Ti5Pd4Cu in Pmmm
functional: DFT-r2SCAN
second-order elastic constant C<sub>44</sub>: 82.0 GPa
second-order elastic constant C<sub>55</sub>: 29.9 GPa
second-order elastic constant C<sub>66</sub>: 83.5 GPa

Ca<sub>3</sub>TeSe<sub>2</sub> in P-3m1, no. 164
functional: r2SCAN+rVV10
second-order elastic constant C<sub>11</sub>: 91.0 GPa
second-order elastic constant C<sub>12</sub>: 24.7 GPa
second-order elastic constant C<sub>13</sub>: 31.8 GPa
second-order elastic constant C<sub>33</sub>: 84.2 GPa
second-order elastic constant C<sub>44</sub>: 40.7 GPa
second-order elastic constant C<sub>14</sub>: 9.5 GPa

Y<sub>2</sub>PdZn<sub>2</sub> in C2/m, no. 12
functional: DFT-r2SCAN
second-order elastic constant C<sub>44</sub>: 33.8 GPa
second-order elastic constant C<sub>55</sub>: 25.8 GPa
second-order elastic constant C<sub>66</sub>: 21.1 GPa
second-order elastic constant C<sub>15</sub>: 1.1 GPa
second-order elastic constant C<sub>25</sub>: 7.8 GPa
second-order elastic constant C<sub>35</sub>: 1.0 GPa

KGdGeS4 in P21
functional: r2SCAN+rVV10
second-order elastic constant C<sub>11</sub>: 77.6 GPa
second-order elastic constant C<sub>12</sub>: 15.3 GPa
second-order elastic constant C<sub>13</sub>: 13.8 GPa
second-order elastic constant C<sub>22</sub>: 70.5 GPa
second-order elastic constant C<sub>23</sub>: 10.4 GPa
second-order elastic constant C<sub>33</sub>: 42.8 GPa

6H-perovskite Ba<sub>3</sub>TiIr<sub>2</sub>O<sub>9</sub>
functional: DFT-r2SCAN
second-order elastic constant C<sub>11</sub>: 243 GPa
second-order elastic constant C<sub>12</sub>: 107 GPa
second-order elastic constant C<sub>13</sub>: 97.8 GPa
second-order elastic constant C<sub>33</sub>: 271 GPa
second-order elastic constant C<sub>44</sub>: 57.3 GPa

BaTe<sub>2</sub> in C2/m, no. 12
functional: r2SCAN+rVV10
second-order elastic constant C<sub>46</sub>: -0.4 GPa

Sc2ZnS in Cmcm
functional: DFT-r2SCAN
second-order elastic constant C<sub>11</sub>: 127 GPa
second-order elastic constant C<sub>12</sub>: 42.7 GPa
second-order elastic constant C<sub>13</sub>: 90.6 GPa
second-order elastic constant C<sub>22</sub>: 193 GPa
second-order elastic constant C<sub>23</sub>: 53.7 GPa
second-order elastic constant C<sub>33</sub>: 134 GPa

La<sub>3</sub>Pt<sub>4</sub>Ga<sub>2</sub> in C2/m, no. 12
functional: DFT-r2SCAN
second-order elastic constant C<sub>44</sub>: 13.0 GPa
second-order elastic constant C<sub>55</sub>: 28.9 GPa
second-order elastic constant C<sub>66</sub>: 24.1 GPa
second-order elastic constant C<sub>15</sub>: -6.8 GPa
second-order elastic constant C<sub>25</sub>: -13.0 GPa
second-order elastic constant C<sub>35</sub>: -1.7 GPa